formula & space group & functional & result & measured \\
\hline
Li$_5$Sc$_2$Cu$_5$Al$_3$ & P3m1, No. 156 & DFT (PBE) & mass density 3.77 g/cm^3; energy above the lowest-energy combination of other phases 17 meV atom⁻¹; energy of cohesion 3.20 eV atom⁻¹; D(E$_F$) 0.34 per eV per atom & - \\
MnUTiO6 & P312 & r2SCAN+U & mass density 6.78 g/cm^3; energy above the lowest-energy combination of other phases 67 meV atom⁻¹ & - \\
CaAg$_2$(CN)$_4$ & P2/m, No. 10 & r2SCAN meta-GGA & mass density 2.91 g/cm^3; energy above the lowest-energy combination of other phases 389 meV atom⁻¹; energy of cohesion 5.21 eV atom⁻¹ & - \\
CuMnF4 & P-1 & r2SCAN+U & mass density 4.69 g/cm^3; energy above the lowest-energy combination of other phases 28 meV atom⁻¹ & - \\
Mg$_3$V$_2$B$_2$O$_4$ & R$\bar{3}$m, No. 166 & r2SCAN meta-GGA & mass density 4.44 g/cm^3; energy above the lowest-energy combination of other phases 164 meV atom⁻¹; energy of cohesion 5.63 eV atom⁻¹; D(E$_F$) 0.22 per eV per atom & - \\
A15 Mo$_3$Ga & - & DFT (PBE) & K$_0$ 229 GPa & - \\
Cs4Cl3F & Pm-3m & DFT (PBEsol) & calculated energy gap 4.45 eV & - \\
Al$_2$AsP & R$\bar{3}$m, No. 166 & DFT (PBE) & DOS near E$_F$ (about ±0.2 eV) 0.319 states/eV per atom; average Fermi velocity 7.212 10⁵ m/s; Voigt–Reuss–Hill shear modulus 50.63 GPa; E$_{VRH}$ 128.1 GPa; C$_{11}$ 156.0 GPa; C$_{12}$ 57.19 GPa & - \\
NaNCO & R3m, No. 160 & DFT (PBEsol) & lattice constant a 3.620 angstrom; lattice parameter c 15.09 angstrom; mass density 1.891 g/cm^3; mean nearest-neighbor separation 1.511 angstrom & a = 3.576, c = 15.1 Å, density 1.937 g/cm³ (F5_1 type) \\
Sr$_2$CdN$_2$ & I4/mmm, No. 139 & r2SCAN+rVV10 & volume 20.1 Å³ per atom & - \\
HfWRuC & P$\bar{6}$m2, No. 187 & SCAN & calculated energy gap 0.00 eV & - \\
hafnium nitride bromide & Pmmn, No. 59 & derived from a calculation of effective masses (r2SCAN on HSE06+D3's structure, without spin-orbit coupling) & electron effective mass averaged in the layer plane from r2SCAN 0.35 m₀ & - \\